{"formula": "KLaPuCl6", "sg": "P-31c", "xc": "r2SCAN+U", "average net Bader charge per K atom [e]": 0.89, "average net Bader charge per La atom [e]": 2.09, "average net Bader charge per Pu atom [e]": 1.64, "average net Bader charge per Cl atom [e]": -0.77}
{"formula": "RbCO2F", "sg": "P2_1/m", "xc": "r²SCAN", "average net Bader charge per Rb atom [e]": 0.92, "average net Bader charge per C atom [e]": 2.35, "average net Bader charge per O atom [e]": -1.30, "average net Bader charge per F atom [e]": -0.67}
{"formula": "MgAgAl2", "sg": "Cmcm", "xc": "r²SCAN", "average net Bader charge per Mg atom [e]": 1.57, "average net Bader charge per Ag atom [e]": -2.75, "average net Bader charge per Al atom [e]": 0.59}
{"formula": "double perovskite BaPrMn2O6", "xc": "r2SCAN+U", "average net Bader charge per Ba atom [e]": 1.57, "average net Bader charge per Pr atom [e]": 2.25, "average net Bader charge per Mn atom [e]": 1.90, "average net Bader charge per O atom [e]": -1.27}
{"formula": "SrPdZn2Si", "sg": "Imm2", "xc": "r²SCAN", "average net Bader charge per Sr atom [e]": 1.39, "average net Bader charge per Pd atom [e]": -0.83, "average net Bader charge per Zn atom [e]": -0.10, "average net Bader charge per Si atom [e]": -0.35}
{"formula": "La2PtO4", "sg": "I4/mmm", "xc": "r²SCAN", "average net Bader charge per La atom [e]": 2.11, "average net Bader charge per Pt atom [e]": 0.82, "average net Bader charge per O atom [e]": -1.26}
{"formula": "La2Ru12Si7", "sg": "P-6", "xc": "r²SCAN", "average net Bader charge per La atom [e]": 1.53, "average net Bader charge per Ru atom [e]": -0.60, "average net Bader charge per Si atom [e]": 0.59}
{"formula": "BaCu2Zn5", "sg": "Immm", "xc": "r²SCAN", "average net Bader charge per Ba atom [e]": 1.20, "average net Bader charge per Cu atom [e]": -0.49, "average net Bader charge per Zn atom [e]": -0.05}
{"formula": "PdIn6Ga2O8", "sg": "Fm-3m", "xc": "r²SCAN", "average net Bader charge per Pd atom [e]": -1.14, "average net Bader charge per In atom [e]": 1.32, "average net Bader charge per Ga atom [e]": 1.90, "average net Bader charge per O atom [e]": -1.32}
{"formula": "Sr3CoON2", "sg": "P4/mmm", "xc": "r²SCAN", "average net Bader charge per Sr atom [e]": 1.48, "average net Bader charge per Co atom [e]": 0.41, "average net Bader charge per O atom [e]": -1.53, "average net Bader charge per N atom [e]": -1.66}
{"formula": "ScPd4Au5", "sg": "P-1", "xc": "r²SCAN", "average net Bader charge per Sc atom [e]": 1.71, "average net Bader charge per Pd atom [e]": -0.13, "average net Bader charge per Au atom [e]": -0.24}
{"formula": "K2Cu(SeO3)2", "sg": "C2/m", "xc": "r2SCAN+U", "average net Bader charge per K atom [e]": 0.87, "average net Bader charge per Cu atom [e]": 1.24, "average net Bader charge per Se atom [e]": 1.98, "average net Bader charge per O atom [e]": -1.16}
{"formula": "GaBr2", "sg": "Pnna", "xc": "r2SCAN+rVV10", "average net Bader charge per Ga atom [e]": 1.06, "average net Bader charge per Br atom [e]": -0.53}
{"formula": "Ni3Pd3S8", "sg": "R-3m", "xc": "r²SCAN", "average net Bader charge per Ni atom [e]": 0.73, "average net Bader charge per Pd atom [e]": 0.40, "average net Bader charge per S atom [e]": -0.42}
{"formula": "Ca3Ag2Ge3", "sg": "Cmcm", "xc": "r²SCAN", "average net Bader charge per Ca atom [e]": 1.39, "average net Bader charge per Ag atom [e]": -0.62, "average net Bader charge per Ge atom [e]": -0.97}
{"formula": "La2Ni3RuSb4", "sg": "P-4m2", "xc": "r²SCAN", "average net Bader charge per La atom [e]": 1.54, "average net Bader charge per Ni atom [e]": -0.39, "average net Bader charge per Ru atom [e]": -0.69, "average net Bader charge per Sb atom [e]": -0.31}
{"formula": "KPbAcCl6", "sg": "P4_2nm", "xc": "r2SCAN+rVV10", "average net Bader charge per K atom [e]": 0.86, "average net Bader charge per Pb atom [e]": 1.37, "average net Bader charge per Ac atom [e]": 2.28, "average net Bader charge per Cl atom [e]": -0.75}
{"formula": "MgTiPd", "sg": "P4/nmm", "xc": "r²SCAN", "average net Bader charge per Mg atom [e]": 1.17, "average net Bader charge per Pd atom [e]": -1.92}
{"formula": "Fe4Al11", "sg": "P-1", "xc": "r²SCAN", "average net Bader charge per Fe atom [e]": -3.62, "average net Bader charge per Al atom [e]": 1.32}
{"formula": "Rh3InSnSe2", "sg": "R-3m", "xc": "r²SCAN", "average net Bader charge per Rh atom [e]": -0.27, "average net Bader charge per In atom [e]": 0.82, "average net Bader charge per Sn atom [e]": 0.77, "average net Bader charge per Se atom [e]": -0.39}
{"formula": "Ca2Ni4GaSi3", "sg": "P-4m2", "xc": "r²SCAN", "average net Bader charge per Ca atom [e]": 1.38, "average net Bader charge per Ni atom [e]": -0.66, "average net Bader charge per Ga atom [e]": 0.13, "average net Bader charge per Si atom [e]": -0.08}
{"formula": "Ag5Fe2F12", "sg": "C2/m", "xc": "r2SCAN+U", "average net Bader charge per Ag atom [e]": 0.90, "average net Bader charge per Fe atom [e]": 2.11, "average net Bader charge per F atom [e]": -0.73}
{"formula": "BeGaF5", "sg": "C2/c", "xc": "r²SCAN", "average net Bader charge per Be atom [e]": 1.79, "average net Bader charge per Ga atom [e]": 2.25, "average net Bader charge per F atom [e]": -0.81}
{"formula": "AuGeSiP3", "sg": "Cm", "xc": "r²SCAN", "average net Bader charge per Au atom [e]": -0.18, "average net Bader charge per Ge atom [e]": 0.75, "average net Bader charge per Si atom [e]": 2.01, "average net Bader charge per P atom [e]": -0.86}